When Hf6AlSn (P4/mmm) is calculated with r²SCAN, the per-atom electron population of the occupied Hf(5d) states is 3.1, the centroid of the occupied Hf 5d PDOS (E$_{F}$ = 0) is -1.76 eV, the per-atom electron population of the occupied Al(3p) states is 2.4, the centroid of the occupied Al 3p PDOS (E$_{F}$ = 0) is -2.65 eV, the per-atom electron population of the occupied Sn(5s) states is 1.2 and the centroid of the occupied Sn 5s PDOS (E$_{F}$ = 0) is -8.52 eV.
We ran r2SCAN+SOC on BaCuN (C2/c, no. 15) (remark: The undoped crystal's own electrons and holes change the coefficient by 10 μV/K or more up to 10²⁰ per cm³ at 300 K, up to 10²⁰ at 600 K and up to 10²¹ at 900 K, and the second set's often at heavier doping and lower temperature too. Those values, of which some even have their sign reversed, hang on the gap, and on giving electrons and holes the same relaxation time. r2SCAN can close a real gap. HSE06 gives these bands a gap of 0.55 eV) and found that its intrinsic Seebeck coefficient at 300 K is -44 uV/K, its intrinsic Seebeck coefficient at 600 K is -63 uV/K and its intrinsic Seebeck coefficient at 900 K is -76 uV/K.
When Re2OsIr (P-6m2) is calculated with r²SCAN, the ρ$_{calc}$ is 21.88 g/cc, the signed distance to the hull of all other phases (positive above) is 63 meV atom⁻¹, the crystal binding energy relative to isolated atoms is 7.74 eV per atom and the DOS(E$_{F}$) is 0.64 per eV per atom.
When CeB$_{2}$O$_{4}$Cl (P$\bar{1}$, no. 2) is calculated with r2SCAN+U, the rate of change of the band gap with pressure is -5.9 meV/GPa, the calculated volumetric deformation potential of the energy gap is 0.44 eV, the calculated rate of change of the minimum vertical gap with the natural logarithm of volume is 0.48 eV, the fractional change in magnetic moment per fractional change in volume is 0.04 and the hydrostatic bulk modulus is 73.8 GPa.
We ran r²SCAN on Li$_{2}$SiS$_{3}$ (Cmc2$_{1}$, no. 36) (remark: without LO-TO splitting) and found that its highest optical phonon frequency at Γ is 593 cm^-1.
We ran HSEsol on the (110) surface of Zr3ZnN (Cmcm) (6.4 Å film) (remark: doubtful: it includes the strain energy of another functional's geometry) and found that its γ$_{surf}$ is 2.32 J/m2.
We ran r²SCAN on Ru$_{3}$PtAl$_{4}$ (R$\bar{3}$m, no. 166) and found that its (ρλ)_max (worst transport axis) is 14.4 ×10⁻¹⁶ Ω m².
When a trigonal HfSe$_{2}$(0001)/tetragonal CuGaS$_{2}$(101) stack is calculated with r2SCAN+rVV10, the W$_{sep}$ is 0.243 J/m2, the shortest interfacial contact distance is 2.52 Å and the interface dipole Δ is -0.0965 eV.
When a lithium-on-cadmium substitution in BeCdSi$_{2}$P$_{4}$ (I$\bar{4}$, no. 82) is calculated with r2SCAN with HSE06 band edges, the (0/1-) charge transition level above the VBM is 0.05 eV and the (0/1-) charge transition level below the CBM is 2.01 eV.
We ran PBEsol on NbMoB (Cmcm, no. 63) and found that its shear modulus G is 160 GPa and its modulus of elasticity in tension is 402 GPa.
We ran r²SCAN on Sc$_{3}$RhSi$_{3}$ (C2/m, no. 12) and found that its plasma frequency is 2.42 eV, its root-mean-square Fermi velocity is 2.82 ×10⁵ m/s, its ρλ is 25.2 ×10⁻¹⁶ Ω m², its minimum unscreened plasma frequency is 2.26 eV, its largest principal plasma frequency is 2.59 eV and its figure of merit ρλ along the optimal transport axis is 22.1 ×10⁻¹⁶ Ω m².
When Mn$_{3}$TeS$_{8}$ (R$\bar{3}$m, no. 166) is calculated with r2SCAN+rVV10, the calculated E$_{g}$ is 0.00 eV.
When YSc$_{6}$Hf$_{2}$ (P$\bar{6}$m2, no. 187) is calculated with r²SCAN, the Fermi-level DOS projected onto Y 4d orbitals (per eV per Y atom) is 0.54, the Fermi-level DOS projected onto Sc 3d orbitals (per eV per Sc atom) is 0.61 and the Fermi-level DOS projected onto Hf 5d orbitals (per eV per Hf atom) is 0.79.
We ran PBEsol on Ba$_{2}$SeH$_{2}$ (I4/mmm, no. 139) (remark: without LO-TO splitting) and found that its highest optical phonon frequency at Γ is 855 cm^-1.
When a freestanding sheet of arsenic trioxide (C2, no. 5) (3-layer) is calculated with r2SCAN+D3(BJ), the cleavage energy is 0.24 J/m2.
We ran AFQMC on ordered Cd$_{0.5}$Mg$_{0.5}$S (P4/mmm, no. 123) and found that its crystal binding energy relative to isolated atoms is 3.350 eV per atom.
When Hf$_{2}$Pd$_{2}$InSb (I$\bar{4}$2d, no. 122) is calculated with r²SCAN (remark: without LO-TO splitting), the highest optical phonon frequency at Γ is 196 cm^-1.
We ran r2SCAN+rVV10 on Al3Sc(111) on SrF2(111) (fluorite structure) and found that its interlayer distance at the interface is 2.05 Å.
When a neutral tellurium vacancy in germanium telluride (Pnma, no. 62) (Te-rich limit) is calculated with r2SCAN+rVV10, the defect formation energy without geometry optimisation is 2.70 eV and the change in net magnetic moment is 0.0 μB.
We ran r²SCAN on Ca$_{2}$MnGaS$_{5}$ (Cmc2$_{1}$, no. 36) and found that its largest magnetic moment from the spin density integrated over an atomic sphere is 3.72 μB and its total energy of the lowest non-AM ordering minus that of the lowest AM ordering is -21 meV per magnetic atom.
We ran r²SCAN on MnCoAs (Pnma) and found that its avg. Bader charge (Mn) is 0.87 e, its avg. Bader charge (Co) is -0.04 e and its avg. Bader charge (As) is -0.83 e.
We ran r²SCAN on Zr$_{3}$TiNb$_{3}$N$_{8}$ (R$\bar{3}$m, no. 166) and found that its L* is 81, its CIELAB a* (+ red, − green) is 6, its CIE b* is 42 and its C* (CIELAB color) is 43.
When a chalcopyrite MgGeAs$_{2}$(110)/tetragonal Ga$_{2}$Te$_{5}$(101) stack is calculated with r2SCAN+rVV10, the W$_{sep}$ is 0.89 J/m2, the shortest interfacial contact distance is 2.39 Å and the interface dipole Δ is 0.19 eV.
We ran r²SCAN on ScCo$_{4}$P$_{2}$ (P4$_{2}$/mnm, no. 136) and found that its interband contribution to ε$_{2}$ at 3 eV is 14 and its interband contribution to ε$_{2}$ at 5 eV is 7.4.
When SrCu$_{2}$O$_{3}$ (I4$_{1}$/amd, no. 141) is calculated with r²SCAN, the ρ$_{calc}$ is 5.43 g/cc, the signed distance to the hull of all other phases (positive above) is 84 meV atom⁻¹ and the crystal binding energy relative to isolated atoms is 4.48 eV per atom.
When a sulfur vacancy in chalcostibite copper antimony disulfide (Wyckoff 4c, x = 0.12, y = 0.25, z = 0.32, in the chemical potential limit that most favors the defect) is calculated with r2SCAN+rVV10 with HSE06 band edges, the formation energy in the +2 charge state with the Fermi level at the valence band maximum is 0.62 eV and the formation energy in the 0 charge state with the Fermi level at the valence band maximum is 1.72 eV.
We ran HSE06 on Cs$_{5}$FeO$_{4}$(100) surface (P2$_{1}$/c, no. 14) (Cs termination above O and Cs, from the bulk band edges) (remark: The ionisation energy lies outside the usual range, so it may be wrong) and found that its surface EA is -1.06 eV.
We ran r²SCAN on Hf$_{5}$Ge$_{3}$(10$\bar{1}$2) surface (P6$_{3}$/mcm, no. 193) and found that its γ$_{surf}$ is 1.86 J/m2.
When C$_{3}$H$_{7}$NO$_{2}$ (P2$_{1}$2$_{1}$2$_{1}$, no. 19) is calculated with r2SCAN+SOC, the spin splitting of the valence band is 0.00 meV and the conduction-band spin splitting Δ$_{c}$ is 0.00 meV.
We ran r2SCAN with the RPA's correction on HoPt$_{3}$ (Pm$\bar{3}$m, no. 221) and found that its RPA-corrected average energy of a set of vacancies is 1.94 eV.
We ran r²SCAN on CaFeOSe (Pnma) and found that its elastic tensor component C$_{11}$ is 142 GPa, its elastic tensor component C$_{12}$ is 32.9 GPa, its elastic tensor component C$_{13}$ is 32.5 GPa, its elastic tensor component C$_{22}$ is 117 GPa, its elastic tensor component C$_{23}$ is 58.9 GPa and its elastic tensor component C$_{33}$ is 82.8 GPa.
When Bi$_{16}$Se$_{3}$ (R$\bar{3}$m, no. 166) is calculated with r2SCAN+rVV10, the ρ$_{calc}$ is 9.29 g/cc, the signed distance to the hull of all other phases (positive above) is 8 meV atom⁻¹, the crystal binding energy relative to isolated atoms is 2.68 eV per atom and the DOS(E$_{F}$) is 0.11 per eV per atom.